When ordered Zn$_{0.5}$Cd$_{0.5}$O (No. 123) is calculated with SevenNet-l3i5 (machine-learned potential), the unit cell volume (4 atoms) is 48.61 Å³. When LiMgP (No. 186) is calculated with r²SCAN, the unit cell volume (6 atoms) is 107.6 Å³. When A15 Mo$_3$Ir is calculated with r²SCAN, the unit cell volume is 122.6 Å³ and the number of formula units Z is 2. We ran r²SCAN on MnCr$_2$O$_6$ (No. 136) and found that its cell volume is 168.1 Å³, its number of atoms in the cell is 18 and its volume per atom is 9.340 Å³. We ran MACE-MPA-0 (machine-learned potential) on SiSe$_2$ (No. 43) and found that its cell volume V is 2236 Å³ and its number of formula units Z is 24. We ran r²SCAN on AlBN$_2$ (No. 115) and found that its unit cell volume (Z = 1) is 32.36 Å³. We ran GGA-PBEsol on Cs$_2$O (No. 225) and found that its unit cell volume is 355.0 Å³ and its number of atoms in the cell is 12. When Na$_2$Mg$_5$HfTa$_4$Ru$_4$ (No. 99) is calculated with r²SCAN, the unit cell volume (16 atoms) is 314.4 Å³. When Ba5Sb2O2 (P4/mmm) is calculated with r²SCAN, the conventional cell volume is 303.3 Å³, the number of formula units Z is 1 and the volume per atom is 33.70 Å³. When CaSn2 (Fd-3m) is calculated with HSE12s, the unit cell volume (24 atoms) is 694.5 Å³ and the volume per atom is 28.94 Å³. We ran r²SCAN on CaCo4As2 (P42/mnm) and found that its unit cell volume (Z = 2) is 200.5 Å³. We ran optB88-vdW on MgPbSe2 (P-3m1) and found that its unit cell volume (4 atoms) is 103.7 Å³. We ran r2SCAN+rVV10 on GeAsF5 (P1) and found that its cell volume is 210.8 Å³ and its number of atoms in the cell is 14. When AlB$_3$P$_2$Sb$_2$ (No. 35) is calculated with DFT-LDA, the volume of the unit cell (Z = 2) is 262.6 Å³. When Rh$_4$PtNi (No. 6) is calculated with GGA-PBEsol, the conventional cell volume (Z = 2) is 160.7 Å³ and the volume per atom is 13.39 Å³. We ran DFT-LDA on perovskite KNiF$_3$ and found that its unit cell volume (5 atoms) is 58.77 Å³. When YAlN2 (P4/mmm) is calculated with MACE-MPA-0 (machine-learned potential), the cell volume is 49.21 Å³ and the number of atoms in the cell is 4. We ran PET-MAD-S 1.6 (machine-learned potential) on SnGe$_2$Te$_3$ (No. 156) and found that its unit cell volume (6 atoms) is 178.1 Å³. When InTe (No. 8) is calculated with r2SCAN+D3(BJ), the cell volume is 287.5 Å³, the number of formula units Z is 4 and the volume per atom is 35.93 Å³. We ran MACE-MPA-0 (machine-learned potential) on fluorite PaO$_2$ and found that its unit-cell volume (Z = 4) is 164.4 Å³. When CsFe$_2$AsS (No. 107) is calculated with r²SCAN, the conventional cell volume (10 atoms) is 231.6 Å³. We ran r2SCAN+U on LiMnPd$_2$O$_6$ (No. 12) and found that its unit cell volume is 231.2 Å³ and its number of formula units Z is 2. When LiInSi2As4 (I-4) is calculated with r2SCANh, the conventional cell volume (Z = 2) is 363.4 Å³ and the volume per atom is 22.71 Å³. We ran DFT-LDA on TiGeS2Se2 (P-3m1) and found that its unit cell volume (6 atoms) is 116.3 Å³.